According to r2SCAN meta-GGA, hexagonal calcium gold antimonide (CaAuSb) in P63mc has a volume of the conventional unit cell (6 atoms) of 151.6 Å³. According to r2SCAN meta-GGA, hexagonal Zr4C3Te2 in P63/mmc has a cell volume V of 333.2 Å³ and a number of atoms in the cell of 18. At the DFT (PBEsol) level, tetragonal BaCaAg2Te2F2 in P4mm shows a conventional cell volume of 176.2 Å³, a number of atoms in the cell of 8 and a volume per atom of 22.02 Å³. According to r2SCAN meta-GGA, trigonal AuGeSb in P3m1 has a unit cell volume of 65.59 Å³, a number of atoms in the cell of 3 and a volume per atom of 21.86 Å³. At the r²SCAN+rVV10 level, HfInBiSe in P4/nmm shows a unit cell volume of 216.5 Å³, a number of atoms in the cell of 8 and a volume per atom of 27.06 Å³. According to r²SCAN+rVV10, marcasite-type FeSe2 in Pnnm has a volume of the unit cell of 97.62 Å³, a number of formula units Z of 2 and a volume per atom of 16.27 Å³. At the r²SCAN+rVV10 level, orthorhombic TiTeF8 in Pnma shows a volume of the conventional unit cell of 583.2 Å³ and a number of formula units Z of 4. At the r²SCAN0 level, tetragonal vanadium arsenide (VAs) in I41md shows a volume of the conventional unit cell (Z = 4) of 114.7 Å³. At the r2SCAN meta-GGA level, tetrarooseveltite (BiAsO4) shows a unit cell volume (Z = 4) of 304.3 Å³. At the DFT (PBEsol) level, orthorhombic Li2SOH2 in Pmn21 shows a cell volume V (Z = 2) of 129.0 Å³. At the r2SCAN meta-GGA level, tetragonal intermetallic YAg2 in I4/mmm shows a volume of the conventional unit cell of 127.4 Å³ and a number of atoms in the cell of 6. At the optB88-vdW level, BaSnSeTe in Pmm2 shows a unit-cell volume of 149.2 Å³, a number of formula units Z of 1 and a volume per atom of 37.31 Å³. According to PET-OMAD-S (machine-learned potential), monoclinic potassium gold bromide (K5AuBr4) in C2/m has a unit cell volume (20 atoms) of 708.7 Å³. At the r²SCAN+rVV10 level, orthorhombic Ba2Ag2ZnO2Se2 in Cmce shows a unit cell volume of 724.3 Å³ and a number of atoms in the cell of 36. At the DFT (PBEsol) level, hexagonal iron nickel arsenide (FeNiAs) in P-62m (remark: not the ground state) shows a unit cell volume of 107.2 Å³ and a number of formula units Z of 3. According to DFT (PBEsol), triclinic lanthanum yttrium molybdenum oxide (LaY5Mo2O12) in P1 has a volume of the unit cell (Z = 1) of 282.9 Å³. At the r2SCAN meta-GGA level, Zn3WN4 in Pbca shows a unit-cell volume (64 atoms) of 791.7 Å³. According to GFN1-xTB (tight binding), monoclinic Ga2Al2NP3 in Cm has a unit-cell volume of 311.0 Å³, a number of formula units Z of 2 and a volume per atom of 19.44 Å³. According to PET-OMAD-S (machine-learned potential), cubic SnSi3C4 in P-43m has a volume of the conventional unit cell of 92.57 Å³, a number of atoms in the cell of 8 and a volume per atom of 11.57 Å³. According to r2SCAN meta-GGA, orthorhombic YB2C in Pbam has a volume of the conventional unit cell (Z = 4) of 172.2 Å³ and a volume per atom of 10.76 Å³. At the r2SCAN meta-GGA level, hexagonal intermetallic Fe3RhIr3 in P63/m shows a unit cell volume of 187.9 Å³ and a number of atoms in the cell of 14. At the DFT (PBEsol) level, cubic intermetallic Ni2AuPb in Fm-3m shows a unit cell volume (Z = 4) of 239.3 Å³ and a volume per atom of 14.96 Å³. At the DFT (PBEsol) level, cubic intermetallic Li2PdGa in F-43m shows a conventional cell volume (16 atoms) of 216.8 Å³ and a volume per atom of 13.55 Å³. According to rev-vdW-DF2, monoclinic PtVGeSi in Pm has a unit-cell volume of 123.5 Å³ and a number of atoms in the cell of 8. At the r2SCAN meta-GGA level, tetragonal zirconium tin oxide (ZrSn2O6) in P42/mnm shows a cell volume (18 atoms) of 223.0 Å³. According to r2SCAN meta-GGA, Sc4AsP3 in R-3m has a volume of the conventional unit cell (hexagonal axes, 24 atoms) of 461.5 Å³ and a volume per atom of 19.23 Å³. According to PET-MAD-S 1.6 (machine-learned potential), rhombohedral calcium mercury iodide (CaHgI2) in R-3m has a cell volume V (hexagonal axes) of 522.6 Å³ and a number of formula units Z of 3. At the r²SCAN-L level, Co2B in I4/mcm shows a unit cell volume of 104.4 Å³ and a number of atoms in the cell of 12. According to MACE-MPA-0 (machine-learned potential), Pt2Co21B6 in Fm-3m has a unit cell volume of 1169 Å³, a number of atoms in the cell of 116 and a volume per atom of 10.08 Å³. At the r2SCAN meta-GGA level, Al2Si2B2O5N2(PO4)(OH) in P1 shows a volume of the unit cell (40 atoms) of 457.2 Å³. At the r²SCAN0 level, full-Heusler Ni2HfSn in Fm-3m shows a unit cell volume (16 atoms) of 237.9 Å³. At the r²SCAN+rVV10 level, rhombohedral cesium yttrium neptunium telluride (Cs4Y3NpTe8) in R-3m shows a conventional cell volume (hexagonal axes) of 1894 Å³, a number of formula units Z of 3 and a volume per atom of 39.45 Å³.